First-principles data

1. monoclinic In2 P1 Sb1 in P2_1/m: DFT-r2SCAN cell volume V 194.3 Å³, number of formula units Z 2
2. InI2 in Pnna: DFT-HSE06 cell volume V 1132 Å³, number of atoms in the cell 24
3. NiPd3Si4 in P21/m: DFT-r2SCAN cell volume V (Z = 2) 225.0 Å³
4. Sc6RuIr4 in Immm: DFT-r2SCAN cell volume V (Z = 2) 391.4 Å³
5. rhombohedral In1 Na1 O2 in R-3m: r2SCAN+rVV10 cell volume V (hexagonal axes, Z = 3) 146.6 Å³
6. monoclinic Al1 As1 Si1 in Cm: DFT-PBEsol cell volume V 264.0 Å³, number of formula units Z 4
7. tetragonal Cd2 Nb2 O7 in I4_1md: DFT-r2SCAN cell volume V (44 atoms) 563.2 Å³, volume per atom 12.80 Å³
8. GeSc2Te4 in R-3m: DFT (LDA) cell volume V (hexagonal axes, Z = 3) 600.5 Å³
9. cubic B3 Ca4 Li1 N6 in Im-3m: SCAN cell volume V (Z = 2) 356.3 Å³
10. monoclinic C4 Sr1 Zr1 in C2/m: SevenNet-0 (machine-learned potential) cell volume V 171.2 Å³, number of atoms in the cell 12, volume per atom 14.26 Å³
11. BaPdO3 in P6322: DFT-HSE06 cell volume V 169.0 Å³, number of atoms in the cell 10, volume per atom 16.90 Å³
12. SiO2 in I-42d: r2SCAN0 cell volume V 178.9 Å³, number of atoms in the cell 12, volume per atom 14.91 Å³